DFT results

| Compound | Space group | Functional | Result |
|---|---|---|---|
| Mg2TiGa | P4/mmm | DFT (r2SCAN) | conventional cell volume (4 atoms) 71.14 Å³ |
| CdHgTe2 | P3m1 | RPBE | conventional cell volume (4 atoms) 153.4 Å³ |
| Zr6TiAs2 | P-62m | DFT (r2SCAN) | conventional cell volume 184.5 Å³; number of atoms in the cell 9 |
| A-type Y2O3 | P-3m1 | PW91 | conventional cell volume 68.45 Å³; number of atoms in the cell 5 |